Calculated properties

According to r2SCAN+rVV10, monoclinic PtLa6As2S3 (No. 12) has a computed band gap of 0.0 eV.

At the hybrid DFT (HSE06) level, orthorhombic AgPtCa6 (No. 38) (+2.25% uniaxial strain along [010]) shows a volume of 33 Å³/atom.

At the r2SCAN+rVV10 shifted to the HSE06 gap level, monoclinic Ge3As2P (No. 12) shows a refractive index at long wavelengths of 3.52, an electronic permittivity of 12.4, a refractive index at 589 nm of 4.08, a birefringence at long wavelengths of 0.018, a birefringence at 589 nm of 0.484 and an onset of direct absorption at 1 per μm of 1.39 eV.

At the DFT (r2SCAN) level, monoclinic Au2ZrSc (No. 6) shows a states at the Fermi level per eV per atom of its element (Sc 3d) of 0.69, a states at the Fermi level per eV per atom of its element (Zr 4d) of 0.96 and a states at the Fermi level per eV per atom of its element (Au 5d) of 0.073.

According to r2SCAN+rVV10, rhombohedral NaK2AsCl6 (No. 148) has an energy above hull of 22 meV/atom, a cohesive energy of 3.08 eV/atom and a density of 2.46 g/cm³.

At the r2SCAN+U+rVV10 shifted to the HSE06 gap level, O1-NiO2 (P-3m1) shows a computed onset above band gap of 0.24 eV, an onset of direct absorption at 10 per μm of 2.91 eV, a direct absorption at 589 nm of 0.00 per μm and an efficiency of an ideal solar cell 0.5 μm thick by direct absorption of 7.4 %.

At the hybrid DFT (HSE06) level, Mg2SnIrSbO8 (C2) shows a computed band gap of 2.8 eV.

At the DFT (r2SCAN) level, tetragonal SnCu4Sr2Sb3 (No. 115) shows a permittivity at 633 nm (ε1) of 7.2 and a permittivity at 633 nm (ε2) of 6.4.

At the DFT (r2SCAN) level, a neutral vacancy on the Cd sublattice (site 4 of 4) in trigonal Zn2Cd4S5Se (No. 156) (36-atom cell, from the pure elements) shows a formation energy of 4.2 eV.

According to r2SCAN+rVV10, orthorhombic LaPTe (No. 62) has a gap slope with pressure of -23.3 meV/GPa, a computed gap slope with log volume of 1.27 eV, a computed least direct gap slope with log volume of -0.15 eV and a hydrostatic bulk modulus of 54.3 GPa.

According to r2SCAN with HSE06 band edges, a Sr-on-Sn antisite defect in cubic SnSr6O8 (No. 225) has a zero phonon line (electron capture at charge -1) of 2.26 eV, a relaxation energy (electron capture at charge -1) of 0.76 eV, a mean phonon energy (electron capture at charge -1) of 39 meV, a lower bound on the Huang Rhys factor (electron capture at charge -1) of 19.5, a classical barrier to nonradiative capture (electron capture at charge -1) of 0.74 eV and an emission peak if radiative (electron capture at charge -1) of 1.50 eV.

According to DFT-PBEsol, trigonal Zn3HgMg2Se6 (No. 156) (remark: doubtful) has a lattice thermal conductivity along the c axis at 300 K of 0.969 W/(m K).

At the hybrid DFT (HSE06) level, Se on the I site (site 2 of 2) in tetragonal ordered NaBr0.2I0.8 (No. 139) (1 in 12) shows a computed widest gap near the Fermi level of 2.870 eV, a computed gap between filled and empty levels of 1.428 eV, a net spin moment of the cell of 1 μB and a largest spin moment on one atom of 0.721 μB.

At the hybrid DFT (HSE06) level, the (0001) facet of hexagonal MoSe2 (No. 187) (Se-terminated, with Mo beneath, from the bulk band edges) shows a surface electron affinity of 3.8 eV.

According to DFT (r2SCAN), the AlN(0001)–MoAl5 interface has an interface energy of 1.82 J/m².

According to r2SCAN+rVV10, rhombohedral Re4TlRb2CsTe8Se2 (No. 146) has a magnetic moment of 0.0 μB/atom.